DFT results

crystal & symmetry & functional & result \\
\hline
HfMoSi & Pnma & r2SCAN meta-GGA & unit-cell volume 197.2 Å³; number of formula units Z 4 \\
Ru2VGe & Fm-3m & revPBE+D3 & volume of the unit cell 208.6 Å³; number of atoms in the cell 16 \\
Y$_{5}$SiTe$_{4}$ & C2/m & r²SCAN+rVV10 & unit cell volume (Z = 2) 565.8 Å³ \\
Al$_{2}$Te$_{3}$ (aluminum telluride) & Cm & SevenNet-0 (machine-learned potential) & cell volume V (Z = 2) 325.8 Å³; volume per atom 32.58 Å³ \\
HgAuF4 & P-1 & r2SCAN meta-GGA & cell volume V 209.3 Å³; number of atoms in the cell 12; volume per atom 17.44 Å³ \\
NaAl(SeO$_{4}$)$_{2}$ & C2/m & r2SCAN meta-GGA & unit-cell volume (Z = 2) 302.9 Å³; volume per atom 12.62 Å³ \\
In3 S1 Se1 Te1 & Cm, #8 & PBE+D3(BJ) & cell volume V (Z = 4) 736.5 Å³; volume per atom 30.69 Å³ \\
HfWO$_{5}$ (hafnium tungsten oxide) & Pm & PET-MAD-S 1.6 (machine-learned potential) & cell volume 181.1 Å³; number of atoms in the cell 14 \\
HfTiAsP & P6$_{3}$mc & r2SCAN meta-GGA & volume of the unit cell 140.0 Å³; number of formula units Z 2 \\
Ba2SrW2O9 & R-3m & r2SCAN meta-GGA & unit-cell volume (hexagonal axes) 581.0 Å³; number of atoms in the cell 42; volume per atom 13.83 Å³ \\
rutile (TiO$_{2}$) & - & PET-MAD-S 1.6 (machine-learned potential) & cell volume 62.39 Å³; number of formula units Z 2; volume per atom 10.40 Å³ \\
C$_{14}$H$_{4}$Cl$_{6}$N$_{4}$ & P$\bar{1}$ & PBEsol+D3 & conventional cell volume (Z = 1) 368.0 Å³ \\
Rb$_{2}$Zn$_{2}$O$_{3}$ (rubidium zinc oxide) & C2/m & vdW-DF3-opt2 & conventional cell volume 228.9 Å³; number of atoms in the cell 14; volume per atom 16.35 Å³ \\
Li$_{6}$SrCa$_{3}$P$_{2}$N$_{8}$ & P2$_{1}$/c & HSEsol & unit cell volume 476.8 Å³; number of formula units Z 2 \\
NiSi (nickel silicide) & Pmmn & PET-OMat-S (machine-learned potential) & volume of the unit cell (Z = 2) 46.26 Å³ \\
FePt4Ni3 & I4/mmm & EAM (force field) & cell volume V (16 atoms) 202.5 Å³ \\
LiH$_{2}$N & Fddd & r2SCAN meta-GGA & unit-cell volume (Z = 16) 502.8 Å³ \\
tetragonal perovskite KNbO$_{3}$ & - & MACE-MPA-0 (machine-learned potential) & conventional cell volume 68.70 Å³; number of formula units Z 1 \\
Fe$_{4}$Ga$_{3}$Ge (iron gallium germanide) & P4/mmm & DFT (PBEsol) & unit cell volume 92.58 Å³; number of formula units Z 1 \\
rock-salt AlN & - & SCAN & conventional cell volume 65.42 Å³; number of atoms in the cell 8; volume per atom 8.177 Å³ \\
GeTa$_{2}$C$_{2}$Sn & I$\bar{4}$m2 & DFT-LDA & cell volume V 202.9 Å³; number of formula units Z 2; volume per atom 16.91 Å³ \\
In$_{5}$GaAl$_{2}$N$_{8}$ (indium gallium aluminum nitride) & Pm & DFT-LDA & unit cell volume 213.0 Å³; number of formula units Z 1 \\
CuPtSb (copper platinum antimonide) & F$\bar{4}$3m & PET-OMAD-S (machine-learned potential) & conventional cell volume (12 atoms) 223.4 Å³ \\
Mg$_{2}$HgCdS$_{4}$ (magnesium mercury cadmium sulfide) & I$\bar{4}$2m & r2SCAN meta-GGA & volume of the conventional unit cell 385.9 Å³; number of atoms in the cell 16; volume per atom 24.12 Å³ \\
fcc La & Fm-3m & r²SCAN+rVV10 & unit-cell volume 142.4 Å³; number of atoms in the cell 4 \\
NbO$_{2}$ (niobium oxide) & I4$_{1}$/amd & vdW-DF2 & unit cell volume 153.1 Å³; number of formula units Z 4 \\
Cs$_{5}$AuO$_{2}$Te & P4/mmm & PBEsol+U & unit cell volume (Z = 1) 339.0 Å³ \\
TaNbCN & Cm & MACE-MPA-0 (machine-learned potential) & unit cell volume (8 atoms) 90.41 Å³ \\
face-centered cubic Pt & - & LAK & volume of the conventional unit cell (4 atoms) 64.19 Å³; volume per atom 16.05 Å³ \\
Ba2EuSbO6 & Fm-3m & DFT-LDA & unit cell volume (Z = 4) 592.0 Å³ \\
FeSiO3 & P21/c & r²SCAN+rVV10 & unit cell volume (40 atoms) 430.4 Å³; volume per atom 10.76 Å³ \\
Al1 Bi3 Ti5 & P6$_{3}$/mcm, #193 & r2SCAN meta-GGA & cell volume 345.1 Å³; number of atoms in the cell 18 \\